Simulation summary

Compound	Functional	Remark	Result
AlGaN₂(010) [wurtzite (10-10)] deposited on ZnF₂(110)	r2SCAN+rVV10 with HSE06 band edges	-	valence band step from ZnF₂ to AlGaN₂ 2.29 eV; conduction band step from ZnF₂ to AlGaN₂ 0.52 eV
Ba₃P₂O₈(0001) deposited on AlInP₂(100) [zincblende (110)]	r2SCAN+rVV10 with HSE06 band edges	-	valence band step from AlInP₂ to Ba₃P₂O₈ -0.384 eV; conduction band step from AlInP₂ to Ba₃P₂O₈ 4.49 eV
F-43m InSb(110) on I-42d AgInTe2(110)	r2SCAN+rVV10	not checked against measurements	valence band step from AgInTe₂ to InSb 0.30 eV; conduction band step from AgInTe₂ to InSb -0.21 eV
Ba₂ZrS₄(110) deposited on La₂Hf₂O₇(110)	r2SCAN+rVV10 with HSE06 band edges	-	valence band step from La₂Hf₂O₇ to Ba₂ZrS₄ 1.75 eV; conduction band step from La₂Hf₂O₇ to Ba₂ZrS₄ -2.79 eV
R-3m AgScO2(0001) on R-3m Sb2Te3(0001)	r2SCAN+rVV10 with HSE06 band edges	-	valence band step from Sb₂Te₃ to AgScO₂ -0.182 eV; conduction band step from Sb₂Te₃ to AgScO₂ 3.13 eV
Te(10-10) deposited on hexagonal Si₃N₄(11-20)	r2SCAN+rVV10 with HSE06 band edges	-	valence band step from Si₃N₄ to Te 2.29 eV; conduction band step from Si₃N₄ to Te -3.09 eV
ZnSnAs₂(100) deposited on cubic CdSe(100), lattice match 3	r2SCAN+rVV10	not checked against measurements	valence band step from CdSe to ZnSnAs₂ 0.55 eV; conduction band step from CdSe to ZnSnAs₂ -0.09 eV
TaRuSb(100) deposited on SrS(100)	r2SCAN+rVV10 with HSE06 band edges	-	valence band step from SrS to TaRuSb 2.51 eV; conduction band step from SrS to TaRuSb 0.34 eV
MgTe₂(100) deposited on PbSe(100)	r2SCAN+rVV10 with HSE06 band edges	-	valence band step from PbSe to MgTe₂ -0.807 eV
SrO(100) deposited on cubic ZnS(110)	r2SCAN+rVV10 with HSE06 band edges	-	valence band step from ZnS to SrO -0.483 eV; conduction band step from ZnS to SrO 0.888 eV
RuAs₂(101) deposited on PrSF(001)	r2SCAN+rVV10 with HSE06 band edges	4f levels left out	valence band step from PrSF to RuAs₂ 1.63 eV; conduction band step from PrSF to RuAs₂ 0.55 eV
MgAl₂O₄(110) deposited on rhombohedral BaTiO₃(11-20)	r2SCAN+rVV10 with HSE06 band edges	-	valence band step from BaTiO₃ to MgAl₂O₄ -0.493 eV; conduction band step from BaTiO₃ to MgAl₂O₄ 3.11 eV